First-principles data

We ran r²SCAN on MgZr$_3$Ir$_4$ (R-3m) and found that its unscreened plasma frequency is 4.75 eV, its rms electron group velocity at E$_F$ is 4.38 ×10⁵ m/s, its ρ$_0$ × λ is 10.7 ×10⁻¹⁶ Ω m², its lowest free-carrier plasma energy is 4.50 eV, its Drude plasma energy (maximum over directions) is 4.87 eV and its resistivity × MFP along the best axis is 10.3 ×10⁻¹⁶ Ω m². When NaH2N (P-421m) (-1.5% biaxial strain in the (001) plane, other dimensions held) is calculated with rVV10, the lowest q = 0 optical phonon frequency ν$_{opt}$ (minus sign if imaginary) is 143.0 1/cm. When TlAuUSe$_3$ (Cmcm) is calculated with r2SCAN+rVV10, the a-axis hole mass m$_h$,a is 1.4 m0, the m$_h$* along b is 3.3 m0 and the hole effective mass along [001] is 6.0 m0. When Ruddlesden-Popper SrLa2Al2O7 (I4/mmm) (temperature: 300) is calculated with Boltzmann equation in r2SCAN, the r2SCAN BTE lattice thermal conductivity at 300 K, averaged over x, y and z is 8.42 W/m-K, the minimum over directions of the r2SCAN lattice thermal conductivity (LTC) at 300 K is 6.70 W/m-K, the highest-to-lowest directional ratio of lattice thermal conductivity κ$_l$ at 300 K obtained by solving the BTE with r2SCAN force constants is 1.38, the mean phonon Γ/ω at 300 K (r2SCAN BTE) is 2.11 % and the proportion of κ$_L$ due to wave-like phonon tunnelling at 300 K (Boltzmann equation, r2SCAN) is 8.18 %.